First-principles data

With r2SCAN+rVV10, we obtain for Ir3Ge7 (100) [Im-3m] on a Zn2SnO4 (001) [Imma] [spinel (100)] substrate a shortest film–substrate distance of 1.89 Å.
With DFT (r2SCAN), we obtain for KBaGdWO6 in F-43m, #216 a 4f orbital population per Gd atom (occupied states) of 7.1, a Gd 4f-band center vs. VBM (occupied states) of -1.95 eV, a 5d orbital population per W atom (occupied states) of 3.0, a W 5d-band center vs. VBM (occupied states) of -3.96 eV, a 2p orbital population per O atom (occupied states) of 5.0 and an O 2p-band center vs. VBM (occupied states) of -1.92 eV.
When CuGaTe2 (chalcopyrite, I-42d) is measured, the thermal conductivity is 0.064 W/(cm K). Calculations on CuGaTe2 (copper gallium telluride) in R3m, #160 (at 300 K) with r2SCAN+rVV10 (remark: metallic, and in good metals electrons carry most of the heat; the lattice part leaves out scattering by electrons, so may be too high) yield a κph of 9.6 W/m·K, a kL (no isotope scattering) of 9.8 W/m·K, a phonon thermal conductivity κph in grains of size 100 nm of 4.8 W/m·K, a phonon thermal diffusivity of 6.5 mm²/s, a volumetric heat capacity at constant volume of 1.47 MJ/(m³ K) and a mode-heat-capacity-weighted average anharmonic linewidth as a percentage of frequency of 1.6.
With r2SCAN+rVV10, we obtain for Zn2SnCl6 in C2/c, #15 an EFG tensor eigenvalue Vzz for Zn of 0.70 ×10²¹ V/m², a (Vxx − Vyy)/Vzz at the Zn site of 0.68, a magnitude of e²qQ/h at the Zn site of 2.07 MHz, a highest ν_NQR(Zn) of 0.578 MHz, an EFG tensor eigenvalue Vzz for Sn of -6.94 ×10²¹ V/m² and a (Vxx − Vyy)/Vzz at the Sn site of 0.54.